| crystal | space group | functional | remark | result |
|---|---|---|---|---|
| Zr₄CoPt | P4/mcc, #124 | PBEsol | - | unit cell volume (12 atoms) 224.1 Å³ |
| AgAl₇ | Fm3̄m, #225 | r2SCAN | - | unit cell volume (32 atoms) 515.8 Å³ |
| TaW₆Co | P4/mmm, #123 | r2SCAN | - | unit cell volume 125.3 Å³; number of atoms in the cell 8; volume per atom 15.67 Å³ |
| GaIn₃N₃As | P3m1, #156 | HSE06 | - | unit cell volume 135.9 Å³; number of atoms in the cell 8 |
| Ca₂MgPN | Ima2, #46 | r2SCAN | - | unit cell volume (Z = 4) 372.0 Å³; volume per atom 18.60 Å³ |
| TaAlF₆ | Fm3̄m, #225 | HSE06 | - | unit cell volume (32 atoms) 768.9 Å³ |
| ordered MnAl₀.₅In₀.₅ | P4/mmm, #123 | r2SCAN | - | unit cell volume (4 atoms) 64.56 Å³ |
| CaCo₃V₄O₁₂ | P1, #1 | r2SCAN+U | - | unit cell volume (Z = 1) 199.0 Å³ |
| In₂Al₂P₃Sb | R3m, #160 | r2SCAN | - | unit cell volume (hexagonal axes) 605.1 Å³; number of formula units Z 3 |
| Hf3AlN | Cmcm | LDA | - | unit cell volume 317.5 Å³; number of formula units Z 4; volume per atom 15.88 Å³ |
| HfCuGeSi | P4/nmm, #129 | r2SCAN | - | unit cell volume (8 atoms) 124.9 Å³ |
| Sn₂ZnN | C2/m, #12 | HSE06 | - | unit cell volume (Z = 2) 145.5 Å³ |
| Rb₃GaH₆ | Fm3̄m, #225 | PET-OMat-S (machine-learned potential) | - | unit cell volume (40 atoms) 716.0 Å³ |
| Rb₂Ti(IO₃)₆ | R3̄, #148 | r2SCAN | - | unit cell volume (hexagonal axes) 1308 Å³; number of atoms in the cell 81 |
| Pb2(PO4)I | P-1 | r2SCAN | - | unit cell volume 321.4 Å³; number of atoms in the cell 16 |
| CoAu₆Si | P4/mmm, #123 | SevenNet-0 (machine-learned potential) | doubtful: it relaxed to a cell whose proportions differ from the given one's by over 8% | unit cell volume 138.7 Å³; number of formula units Z 1 |
| δ′-niobium mononitride | P6₃/mmc, #194 | PET-OMAD-S (machine-learned potential) | - | unit cell volume 41.80 Å³; number of formula units Z 2 |
| Mo₄N₃ | I4/mmm, #139 | HISS | - | unit cell volume 148.4 Å³; number of atoms in the cell 14; volume per atom 10.60 Å³ |
| FrLuS₂ | R3̄m, #166 | PET-MAD-S 1.6+D3(BJ) (machine-learned potential) | - | unit cell volume (hexagonal axes) 338.7 Å³; number of atoms in the cell 12 |
| Ba2PbGeO6 | P4/mmm | PBEsol | - | unit cell volume 137.8 Å³; number of formula units Z 1 |
| C₁₂H₁₀Cl₂HgN₂O₄ | P1̄, #2 | HSE06+D3(BJ) | - | unit cell volume (31 atoms) 347.7 Å³ |
| TiCo₂Be | Fm3̄m, #225 | PBEsol | - | unit cell volume 168.2 Å³; number of formula units Z 4 |
| V₃Co₂Si | Fd3̄m, #227 | r2SCAN | - | unit cell volume 1168 Å³; number of atoms in the cell 96 |
| yttrium niobate | C2/m, #12 | vdW-DF-C09 | - | unit cell volume (24 atoms) 364.9 Å³; volume per atom 15.20 Å³ |
| NiCo₆Pt | P6̄m2, #187 | MACE-MPA-0 (machine-learned potential) | - | unit cell volume 92.83 Å³; number of atoms in the cell 8; volume per atom 11.60 Å³ |
| B2NSb | P3m1 | r2SCAN | - | unit cell volume (Z = 1) 48.31 Å³ |
| ordered Nb₀.₅Ta₀.₅VC₂ | C2/m, #12 | r2SCAN | - | unit cell volume (16 atoms) 161.9 Å³ |
| ordered InP₀.₂₅As₀.₂₅Sb₀.₅ | Cm, #8 | HSE06 | - | unit cell volume 495.4 Å³; number of atoms in the cell 16 |
| CsKAgBr₄ | Cmcm, #63 | r2SCAN+rVV10 | - | unit cell volume 963.2 Å³; number of formula units Z 4 |
| B2 RhIn | - | revPBE | - | unit cell volume 34.57 Å³; number of atoms in the cell 2 |
| strontium sulfate | Pmn2₁, #31 | r2SCAN+rVV10 | - | unit cell volume (Z = 2) 171.2 Å³ |
| PtAg5 | P4/mmm | r2SCAN | - | unit cell volume (6 atoms) 101.1 Å³ |